Calculated properties

Q: What does DFT-r2SCAN give for monoclinic Cu2Lu2S3Se3Sr2 (Cm)?
A: The hole conductivity effective mass (directional harmonic mean) is 0.588 mₑ, the maximum zone-centre vibrational frequency of the computational cell is 286.8 cm-1 and the ΔH_mix relative to SrLuCuSe3 (Cmcm) and SrLuCuS3 (Cmcm) is 3.621 meV/atom.

Q: What does PBEsol+D3(BJ) give for rhombohedral LaAlO3 (R-3c) (+2.4% shear strain between [1-100] and [11-20]) (remark: doubtful)?
A: The hole conductivity effective mass (directional harmonic mean) is 1.458 mₑ.

Q: What does r2SCAN+D3(BJ) give for Mg4ZnCdO6 (C2/m)?
A: The hole conductivity effective mass (directional harmonic mean) is 1.438 mₑ, the maximum zone-centre vibrational frequency of the computational cell is 587.2 cm-1 and the ΔH_mix relative to Mg2CdO3 (Immm) and Mg2ZnO3 (Immm) is 8.430 meV/atom.

Q: What does DFT-PBEsol give for trigonal BiBr6CsSr (P312) (remark: doubtful)?
A: The hole conductivity effective mass (directional harmonic mean) is 6.655 mₑ.

Q: What does rVV10 give for monoclinic HfI2Se2 (C2/m)?
A: The hole conductivity effective mass (directional harmonic mean) is 1.204 mₑ, the isotropic shear modulus μ (Hill approximation) is 11.09 GPa, the Young's modulus E in the Hill approximation is 28.36 GPa and the Voigt-Reuss-Hill Poisson ratio ν_VRH is 0.279.

Task: estimate the GLLB-SC result for CsCl-type BrCs (Pm-3m) (remark: doubtful).
Answer: hole conductivity effective mass (directional harmonic mean) 1.438 mₑ

Q: What does DFT-HSE06 give for MnHfBr6 (R-3) (remark: doubtful)?
A: The hole conductivity effective mass (directional harmonic mean) is 1.002 mₑ.

Q: What does DFT-r2SCAN give for tetragonal Al2In2PSb3 (P-4m2)?
A: The hole conductivity effective mass (directional harmonic mean) is 0.154 mₑ.